Calculations on PSeBr (P21/c, no. 14) with evGW0 from r2SCAN yield a minimum direct band gap (evGW0) of 3.47 eV.